CoSnSi in F-43m; PBEsol; lowest optical phonon at the zone centre (negative if imaginary): 230.0 cm⁻¹; electrons' mean free path at 300 K: 5.929 nm
Co7Mo3W2Nb in R3m; PET-OMat-S (machine-learned potential); lowest optical phonon at the zone centre (negative if imaginary): 78.35 cm⁻¹
Cs2Li2ThO4 in C2/m; PBEsol; lowest optical phonon at the zone centre (negative if imaginary): 38.96 cm⁻¹; mean electronic relative permittivity: 3.888; long-wavelength refractive index (mean over directions): 1.972
C2H2N6O4 in P2_1/c, P = 4 GPa; HSE06+D3(BJ); lowest optical phonon at the zone centre (negative if imaginary): 49.26 cm⁻¹
NiFrH in Cmcm; HSE06; lowest optical phonon at the zone centre (negative if imaginary): 32.51 cm⁻¹
La2AsSb in P4/mmm; PBEsol; lowest optical phonon at the zone centre (negative if imaginary): 65.17 cm⁻¹
AlRbSbH in P3m1; PBEsol; lowest optical phonon at the zone centre (negative if imaginary): 73.63 cm⁻¹; mean electronic relative permittivity: 7.272; long-wavelength refractive index (mean over directions): 2.697; birefringence (extraordinary less ordinary index): -0.731
BiBa2Li2As in P-6m2; PBEsol; lowest optical phonon at the zone centre (negative if imaginary): 60.54 cm⁻¹